With DFT-r2SCAN, we obtain for orthorhombic LiNaNb<sub>2</sub>Se<sub>6</sub> (space group Pmm2, No. 25) a cell volume per atom of 30 Å³ per atom.
Calculations on Rb2CeO3 (space group C2/m) with DFT-r2SCAN yield an electron occupation of the 4p subshell per rubidium atom of 5.9, a mean energy of the filled rubidium 4p states measured from the valence band edge of -9.80 eV, an electron occupation of the 5d subshell per cerium atom of 1.5, a mean energy of the filled cerium 5d states measured from the valence band edge of -1.72 eV, an electron occupation of the 4f subshell per cerium atom of 0.9 and a mean energy of the filled cerium 4f states measured from the valence band edge of -0.60 eV.